LiAlSi2O6 in C2/c, No. 15, H_i defect | r2SCAN with HSE06 band edges | (+/-) defect level above the top of the valence band: 4.89 eV | (+/-) defect level below the bottom of the conduction band: 2.65 eV